Calculations on Li2MgSn [F-43m] with r2SCAN meta-GGA yield a magnetization M of 0.00 μ_B/atom.
With optB86b-vdW, we obtain for bismuth oxysulfide (Bi2O2S) [P4/nmm] a magnetization M of 0.00 μ_B/atom.
With GGA-PBE, we obtain for K2NaInF6 [Fm-3m] a magnetization M of 0.00 μ_B/atom.
With LDA+U, we obtain for VOCl [Pmmn] a magnetization M of 0.67 μ_B/atom.
Calculations on Li7Ni2As3 [P3m1] with r2SCAN meta-GGA yield a magnetization M of 0.00 μ_B/atom.
With rev-vdW-DF2, we obtain for germanium dichloride (GeCl2) [P42/mnm] a magnetization M of 0.00 μ_B/atom.
Calculations on Cs2PO3 [C2/m] with r2SCAN meta-GGA yield a magnetization M of 0.00 μ_B/atom.
Calculations on CoGa4 [Im-3m] with r2SCAN meta-GGA yield a magnetization M of 0.21 μ_B/atom.
Calculations on Y4Pt7Al6 [Im-3m] with GGA-PBE yield a magnetization M of 0.00 μ_B/atom.
With r2SCAN meta-GGA, we obtain for K3Lu2Zn5Ge5 [P-6m2] a magnetization M of 0.00 μ_B/atom.
With r2SCAN meta-GGA, we obtain for dolomite-type barium titanium borate a magnetization M of 0.00 μ_B/atom.
With HSE06+D3, we obtain for IrPSe [P213] a magnetization M of 0.00 μ_B/atom.
Calculations on Li5GeAs3 [Imm2] with r2SCAN meta-GGA yield a magnetization M of 0.00 μ_B/atom.
With r2SCAN meta-GGA, we obtain for Li3Mg3P2N [I-4m2] a magnetization M of 0.00 μ_B/atom.
With r2SCAN+rVV10, we obtain for indium(I) iodide (InI) [Cmcm] a magnetization M of 0.00 μ_B/atom.
Calculations on LaAuBi2 [P4/nmm] with r2SCAN meta-GGA yield a magnetization M of 0.00 μ_B/atom.